Computed values

| Crystal | Space group | Case | Functional | Frequency at which the normalised accumulated lattice thermal conductivity reaches 50% [cm⁻¹] | Frequency at which the normalised accumulated lattice thermal conductivity reaches 90% [cm⁻¹] |
|---|---|---|---|---|---|
| Ba2Zn7F18 | P-1 | at 300 K | r2SCAN | 42 | 141 |
| MoN2 | P-6m2 | 600 K | r2SCAN | 157 | 277 |
| AgSnTeO6 | C2/c | at 300 K | r2SCAN | 58 | 152 |
| BaSrSi | Pnma | 300 K | r2SCAN | 30 | 89 |
| Mg14CoMnO16 | P4/mmm | 600 K | r²SCAN+U | 100 | 320 |
| CuSeO3 | P21/c | 600 K | r²SCAN+rVV10 | 49 | 175 |
| CrGeNbO6 | P42nm | 300 K | r²SCAN+U | 98 | 261 |
| Zn2MnO3 | Cc | at 300 K | r²SCAN+U | 68 | 146 |